First-principles data

Crystal, Symmetry, Functional, Remark, Result
P6 Sr3 U1 Y2, C2/m, r2SCAN+rVV10, without LO-TO splitting, highest-frequency Γ mode without LO–TO splitting 314 cm^-1
Ag1 Rh1 Sr2, P2₁/m, DFT-r2SCAN, -, DOS at the Fermi level 0.32 per eV per atom
Al2 Ni1 Pd5, Pbam, DFT-r2SCAN, -, plasma energy 3.69 eV; rms electron group velocity at EF 3.98 ×10⁵ m/s; λ × ρ0 17.6 ×10⁻¹⁶ Ω m²; lowest plasma frequency ωp 3.57 eV; maximum plasma energy ħω_p 3.89 eV; ρλ product along the best axis 17.4 ×10⁻¹⁶ Ω m²
Cs₈Mg₃Hg(SeO₄)₈·24H₂O, P1̄, DFT-r2SCAN, -, volume 12.5 Å³ per atom